DFT results

With r2SCAN+rVV10, we obtain for Cs5S2Cl in P212121 a ΔEf of -1.5 eV per atom.
Calculations on Ni4Bi13I6 in P2/m with r2SCAN+rVV10 yield a ΔEf of -0.2 eV per atom.